{"compound": "Mg2ZnO3", "space_group": "P-3m1", "system": "bands: hse06, direction: fastest, kelvin: 300, field: 300, length: 50, screening: 0.1625", "method": "ensemble Monte Carlo (on r2SCAN's valleys corrected by HSE06, with an input set by hand)", "remark": "with an input chosen by hand", "electron vd,max [10⁷ cm/s]": 2.35, "field strength at which the electron drift velocity rises to 90% of its maximum [kV/cm]": 390, "drift velocity of electrons in an electric field of 300 kV/cm [10⁷ cm/s]": 1.84, "average electron energy at 300 kV/cm [eV]": 0.116, "average electron velocity over the first 50 nm at 300 kV/cm [10⁷ cm/s]": 1.77, "electron mobility parallel to the electric field (Monte Carlo) [cm²/Vs]": 280}